Computed values

compound, symmetry, theory, remark, result
tetragonal La₄Cu₄O₄SeS₃, P4mm, r²SCAN, -, net magnetic moment 0.00 μB per formula unit
orthorhombic MnFePtNi₉, Amm2, DFT-LDA, another spin order may be lower, magnetic moment per formula unit 10.89 μB
trigonal NaSrAuHgAs₂, P3m1, r2SCAN+rVV10, -, net magnetic moment 0.00 μB/formula unit
hexagonal BaCdSn, P6₃/mmc, r²SCAN, -, magnetic moment 0.00 μB per formula unit
rhombohedral Ti₄Ge₃N₈, R-3m, r²SCAN, the magnetic order is undecided, net moment 0.32 μB/formula unit
hexagonal BaPa₂O₆, P6₃/mcm, r2SCANh, -, net magnetic moment 0.00 μB/formula unit
Pt4CuAl, Cm, DFT-LDA, -, magnetic moment 0.00 μB per formula unit
monoclinic Ag₂MnInO₄, C2/m, GGA-PBEsol, -, magnetic moment 0.00 μB per formula unit